r²SCAN run on Hf3In in Pm-3n, at 6 GPa finished: lowest optical-branch frequency at the BZ center (negative for an imaginary mode) = 85.87 1/cm